* LiCaAlN2 (P2_1/c, No. 14): r2SCAN meta-GGA distance to the next valence band 0.00 eV
* Li2TlAsS4 (I-42m): r2SCAN meta-GGA distance to the next valence band 0.69 eV